Simulation summary

[r2SCAN+rVV10] Tl2MgBr4 in Cmmm, No. 65: G-modulus = 9 GPa, E-modulus = 23 GPa
[r2SCAN] VTa2C3 in P-3m1, No. 164: mass density = 11.87 g/cm3, average nearest-neighbor distance ⟨dNN⟩ = 2.173 Å, cell length a = 3.107 Å, cell parameter along the c axis = 7.514 Å, average of the 6 shortest interatomic distances from the V site = 2.140 Å
[r2SCAN] CrO3 (chromium(VI) oxide) in Ama2, No. 40: mass density = 2.82 g/cm3, cohesive energy per atom = 4.64 eV/atom; vs experimental value: density = 2.82 g/cm³ (single crystal, X-ray density, X-ray diffraction), cohesive energy = 4.4911 eV per atom (rhombic, 0 K)
[r2SCAN] Cu3Au-type Pt3In: E_form = -0.43 eV/atom